- Co(SO4)2 [P1]: r2SCAN+U bulk over shear modulus 1.89, longitudinal sound speed 4.39 km/s, transverse sound speed 2.45 km/s, mean sound speed 2.72 km/s, Debye temperature 341 K, minimum lattice thermal conductivity 0.91 W/(m K)
- VCoNiRh [Pmmm]: r2SCAN+SOC spin magnetisation 0.21 T
- hexagonal V2PtN [P6_3/mmc]: r²SCAN largest spin moment within a sphere 0.43 μB
- monoclinic Ti3Pd4In2 [C2/m]: r²SCAN elastic constant (C46) -27.5 GPa
- monoclinic YAg2Sn3Se6 [C2/m]: r2SCAN+rVV10 states at the Fermi level per eV per atom of its element (Ag 4d) 0.13, states at the Fermi level per eV per atom of its element (Y 4d) 0.19, states at the Fermi level per eV per atom of its element (Sn 5s) 0.27, states at the Fermi level per eV per atom of its element (Sn 5p) 0.066, states at the Fermi level per eV per atom of its element (Se 4p) 0.34
- Sc3VO6 [R3]: HSE06 formation energy -3.5 eV per atom
- amorphous Cu44Zr29Ni16B11: r²SCAN (remark: a learned potential made the glass) harmonic heat capacity (100 K) 0.226 J/(g K), harmonic heat capacity (150 K) 0.288 J/(g K), harmonic heat capacity (200 K) 0.320 J/(g K), harmonic heat capacity (250 K) 0.339 J/(g K), harmonic heat capacity (300 K) 0.351 J/(g K), harmonic heat capacity (400 K) 0.364 J/(g K)
- monoclinic Y6C2ON2 [C2/m]: r²SCAN electrons outside the atoms per formula unit 0.56